We ran r2SCAN meta-GGA on monoclinic As4NiPd3TiZr2 (space group Pm) and found that its energy above hull is 36 meV/atom, its cohesive energy is 4.89 eV/atom, its states at Fermi level is 0.18 per eV per atom, its unenhanced Sommerfeld coefficient is 4.6 mJ/(mol K²) and its density is 7.95 g/cm³.
We ran r2SCAN meta-GGA on tetragonal La5Si2Te (space group I4/mcm) and found that its energy above hull is 42 meV/atom, its cohesive energy is 4.80 eV/atom, its states at Fermi level is 0.67 per eV per atom, its unenhanced Sommerfeld coefficient is 12.64 mJ/(mol K²), its density is 6.04 g/cm³ and its formation energy with spin-orbit coupling is -0.887 eV/atom.
When orthorhombic Al10Co2Y (space group Cmcm) is calculated with r2SCAN meta-GGA, the energy above hull is 2 meV/atom, the cohesive energy is 4.18 eV/atom, the states at Fermi level is 0.32 per eV per atom, the unenhanced Sommerfeld coefficient is 9.9 mJ/(mol K²) and the density is 4.00 g/cm³.
When monoclinic NbSc2 (space group C2/m) is calculated with r2SCAN meta-GGA, the energy above hull is 80 meV/atom, the cohesive energy is 4.75 eV/atom, the states at Fermi level is 0.85 per eV per atom, the unenhanced Sommerfeld coefficient is 6.00 mJ/(mol K²) and the density is 4.62 g/cm³.
When monoclinic LaTe6Y5 (space group C2/m) is calculated with r2SCAN+rVV10, the energy above hull is 32 meV/atom, the cohesive energy is 5.00 eV/atom, the states at Fermi level is 0.56 per eV per atom, the unenhanced Sommerfeld coefficient is 15.7 mJ/(mol K²), the density is 6.29 g/cm³ and the formation energy with spin-orbit coupling is -1.581 eV/atom.
When ScMgPt6 (space group P4/mmm) is calculated with r2SCAN meta-GGA, the energy above hull is 0.0 meV/atom, the cohesive energy is 5.85 eV/atom, the states at Fermi level is 0.82 per eV per atom, the unenhanced Sommerfeld coefficient is 15.52 mJ/(mol K²), the density is 16.67 g/cm³ and the formation energy with spin-orbit coupling is -0.846 eV/atom.
We ran r2SCAN meta-GGA on orthorhombic CuIr2Y3 (space group Pnma) and found that its energy above hull is 25 meV/atom, its cohesive energy is 5.78 eV/atom, its states at Fermi level is 0.48 per eV per atom, its unenhanced Sommerfeld coefficient is 6.72 mJ/(mol K²), its density is 9.18 g/cm³ and its formation energy with spin-orbit coupling is -0.678 eV/atom.
We ran r2SCAN meta-GGA on VFeNiRh (space group Pmmm) and found that its energy above hull is 0.0 meV/atom, its cohesive energy is 5.15 eV/atom, its states at Fermi level is 0.43 per eV per atom, its unenhanced Sommerfeld coefficient is 4.08 mJ/(mol K²) and its density is 9.03 g/cm³.
When triclinic Gd3O10Os2 (space group P-1) is calculated with r2SCAN meta-GGA, the energy above hull is 18 meV/atom, the cohesive energy is 6.25 eV/atom, the states at Fermi level is 0.20 per eV per atom, the unenhanced Sommerfeld coefficient is 7.0 mJ/(mol K²), the density is 9.18 g/cm³ and the formation energy with spin-orbit coupling is -2.468 eV/atom.
When monoclinic Au2Ca4Sr (space group P2_1/m) is calculated with r2SCAN meta-GGA, the energy above hull is 51 meV/atom, the cohesive energy is 2.93 eV/atom, the states at Fermi level is 0.83 per eV per atom, the unenhanced Sommerfeld coefficient is 13.65 mJ/(mol K²), the density is 4.66 g/cm³ and the formation energy with spin-orbit coupling is -0.522 eV/atom.
We ran r2SCAN meta-GGA on KWTeO6 (space group P-31c) and found that its energy above hull is 117 meV/atom, its cohesive energy is 4.87 eV/atom, its states at Fermi level is 0.18 per eV per atom, its unenhanced Sommerfeld coefficient is 3.78 mJ/(mol K²), its density is 5.14 g/cm³ and its formation energy with spin-orbit coupling is -1.733 eV/atom.
We ran r2SCAN meta-GGA on monoclinic Al2BiGa4 (space group C2/m) and found that its energy above hull is 171 meV/atom, its cohesive energy is 2.81 eV/atom, its states at Fermi level is 0.38 per eV per atom, its unenhanced Sommerfeld coefficient is 6.37 mJ/(mol K²), its density is 6.48 g/cm³ and its formation energy with spin-orbit coupling is 0.169 eV/atom.